r²SCAN predicts that triclinic Ac2AgPuO8 [P-1] has a volume of the conventional unit cell of 189.6 Å³ and a number of atoms in the cell of 12.

PET-MAD-S 1.6 (machine-learned potential) predicts that monoclinic CdCuF3 [P2/m] has a unit cell volume of 80.43 Å³ and a number of atoms in the cell of 5.

GGA-PBEsol gives rhombohedral SrLa2FeO6 [R-3] a cell volume V (hexagonal axes, 30 atoms) of 408.9 Å³ and a volume per atom of 13.63 Å³.

rev-vdW-DF2 predicts that trigonal Cs2Se [P-3m1] has a unit cell volume (3 atoms) of 142.0 Å³ and a volume per atom of 47.32 Å³.